Computed values

At the r2SCAN+rVV10 with HSE06 band edges level, the hexagonal CdSe(101̄0)/KErTe₂(112̄0) heterojunction, lattice match 2 (remark: 4f levels left out) shows a VBM of CdSe relative to KErTe₂ of -1.15 eV and a CBM of CdSe relative to KErTe₂ of -1.34 eV.

At the r2SCAN+rVV10 level, CH₃N₄NaO₂ in No. 14 shows a hole band mass in a direction inclined at 2° to [100] of 3.0 mₑ, a hole effective mass along b of 26 mₑ and a hole eff. mass (2° from ab-plane normal) of 42 mₑ.

According to r2SCAN, Fe at the Ir position (FeIr) in CoIrSi in No. 129 (site fraction 1/8) has a spin polarization P close to the Fermi level of -53.41 % and a max. atomic spin moment m_s of 2.737 Bohr magnetons.

According to r2SCAN+rVV10, C17H14ClCuN5O2 in P-1 has a shortest Cu–N distance of 1.95 Å and a shortest Cu–Cl distance of 2.25 Å.

According to r2SCAN, ordered Ba₀.₅Sr₀.₅GaGe in No. 194 has a 400–700 nm absorption cross section per volume of a sphere in water in the small-particle limit of 13 μm²/μm³ and a 700–1350 nm absorption cross section per volume of a sphere in water in the small-particle limit of 8.0 μm²/μm³.

According to HSE06, V3PdN in Pm-3m has an atomic volume of 12 Å3/atom.

According to HSE06+D3, LaClAt₂ in No. 160 (biaxially strained by +2% in the (0001) plane) has a calculated direct band gap of 2.942 eV and a hole eff. mass (directional harmonic avg.) of 0.537 mₑ.

According to HSE06, a Ga–Al defect pair (GaGe–AlGe) in rutile GeO₂ (remark: the host may rearrange around Al_Ge–Ga_Ge(+1)) has a net spin moment at charge +1 of 1 Bohr magnetons.

At the r2SCAN+rVV10 level, ordered Rb₀.₅Na₀.₅HgI₃ in No. 146 shows an E_hull of 58 meV per atom, a cohesive energy per atom of 2.00 eV per atom, a density of 4.93 g/cc and a ΔE_f with SOC of -0.781 eV per atom.

At the HSE06 level, an Al–Al defect pair (AlZn–AlZn) in zinc-blende ZnS shows a net spin moment at charge +2 of 0 Bohr magnetons and a net spin moment at charge 0 of 0 Bohr magnetons.

At the r2SCAN level, CoMoP in No. 62 shows a magnetization of 0.045 T and a degree of spin polarisation at the Fermi energy of 38 %.

At the r2SCAN level, L12 Ti3Al in Pm-3m shows a density of 4.291 g/cc, an average nearest-neighbour interatomic distance of 2.858 Å, an a-axis lattice constant of 4.041 Å and a minimum distance from Al to any other atom of 2.858 Å. Measurements on Ti3Al (P63/mmc) find a density of 4.2 g/cm³.

According to r2SCAN, TcLaSi in No. 129 has an atomic volume of 22 Å3/atom.

At the r2SCAN+U level, FeBaH₂P₃O₁₁ in No. 1 shows a P 3p orbital occupancy per atom of 1.1, a normalized first moment of the occupied P 3p projected density of states about the VBM of -5.29 eV, an O 2p orbital occupancy per atom of 5.1 and a normalized first moment of the occupied O 2p projected density of states about the VBM of -2.91 eV.

At the r2SCAN+rVV10 level, C6H5BrN2O in P21/c shows a m_e* of 6.50 mₑ.

According to r2SCAN, Ba2Pd4Zn3In in P-4m2 has an atomic volume of 22 Å3/atom.